Q: What does GGA-PBEsol give for Pt6CrTa (P-6m2, No. 187)?
A: The spin polarization around the Fermi energy is 49.55 %, the Hill shear modulus is 96.61 GPa, the VRH Young's modulus is 259.4 GPa, the C11 is 428.8 GPa, the C12 is 196.7 GPa and the C13 is 198.0 GPa.